KIrIn3 (#221) was studied in r2SCAN, where its energy above the hull (EAH) equals 0.0 meV per atom, its E_coh per atom equals 3.30 eV per atom, its N(EF) equals 0.60 per eV per atom, its bare Sommerfeld coefficient equals 7.10 mJ/(mol K²), its density equals 6.78 g cm⁻³ and its ΔHf (incl. SOC) equals -0.274 eV per atom.
YPd3Au4 (#139) was studied in r2SCAN, where its energy above the hull (EAH) equals 52 meV per atom, its E_coh per atom equals 4.22 eV per atom, its N(EF) equals 0.50 per eV per atom, its bare Sommerfeld coefficient equals 9.36 mJ/(mol K²), its density equals 14.23 g cm⁻³ and its ΔHf (incl. SOC) equals -0.460 eV per atom.
Within r2SCAN, MnCu3Au12 (#123) is found to have an energy above the hull (EAH) of 24 meV per atom, an E_coh per atom of 3.56 eV per atom, a N(EF) of 0.30 per eV per atom, a bare Sommerfeld coefficient of 11.4 mJ/(mol K²), a density of 16.56 g cm⁻³ and a ΔHf (incl. SOC) of -0.077 eV per atom.
Within r2SCAN, ZrAgZn (#187) is found to have an energy above the hull (EAH) of 51 meV per atom, an E_coh per atom of 3.52 eV per atom, a N(EF) of 0.58 per eV per atom, a bare Sommerfeld coefficient of 4.11 mJ/(mol K²) and a density of 8.27 g cm⁻³.
Within r2SCAN, Sc2IrAl3 (R-3m) is found to have an energy above the hull (EAH) of 56 meV per atom, an E_coh per atom of 5.14 eV per atom, a N(EF) of 0.62 per eV per atom, a bare Sommerfeld coefficient of 8.70 mJ/(mol K²), a density of 5.90 g cm⁻³ and a ΔHf (incl. SOC) of -0.810 eV per atom.
Rb3Pu3SnSe8 (#166) was studied in r²SCAN+rVV10, where its energy above the hull (EAH) equals 33 meV per atom, its E_coh per atom equals 4.10 eV per atom, its N(EF) equals 0.55 per eV per atom, its bare Sommerfeld coefficient equals 19.4 mJ/(mol K²), its density equals 5.86 g cm⁻³ and its ΔHf (incl. SOC) equals -1.513 eV per atom.
Within r2SCAN, Hf2AgAu (#51) is found to have an energy above the hull (EAH) of 0.0 meV per atom, an E_coh per atom of 5.11 eV per atom, a N(EF) of 0.48 per eV per atom, a bare Sommerfeld coefficient of 4.56 mJ/(mol K²), a density of 14.26 g cm⁻³ and a ΔHf (incl. SOC) of -0.371 eV per atom.
Within r2SCAN, Ca3Co2Ga9 (Immm) is found to have an energy above the hull (EAH) of 66 meV per atom, an E_coh per atom of 3.34 eV per atom, a N(EF) of 0.34 per eV per atom, a bare Sommerfeld coefficient of 11.1 mJ/(mol K²) and a density of 5.78 g cm⁻³.
Within r2SCAN, Ru2TiSn (#123) is found to have an energy above the hull (EAH) of 88 meV per atom, an E_coh per atom of 5.69 eV per atom, a N(EF) of 0.02 per eV per atom, a bare Sommerfeld coefficient of 0.20 mJ/(mol K²), a density of 9.99 g cm⁻³ and a ΔHf (incl. SOC) of -0.556 eV per atom.
Within r2SCAN, La3RhGa (#12) is found to have an energy above the hull (EAH) of 62 meV per atom, an E_coh per atom of 4.60 eV per atom, a N(EF) of 0.75 per eV per atom, a bare Sommerfeld coefficient of 8.85 mJ/(mol K²) and a density of 6.91 g cm⁻³.
Within r2SCAN, ZrCrPt14 (P4/mmm) is found to have an energy above the hull (EAH) of 34 meV per atom, an E_coh per atom of 5.91 eV per atom, a N(EF) of 1.14 per eV per atom, a bare Sommerfeld coefficient of 43.2 mJ/(mol K²), a density of 19.31 g cm⁻³ and a ΔHf (incl. SOC) of -0.347 eV per atom.
Within r2SCAN, VW2MoCr (#11) is found to have an energy above the hull (EAH) of 108 meV per atom, an E_coh per atom of 5.92 eV per atom, a N(EF) of 0.46 per eV per atom, a bare Sommerfeld coefficient of 5.50 mJ/(mol K²), a density of 12.98 g cm⁻³ and a ΔHf (incl. SOC) of 0.036 eV per atom.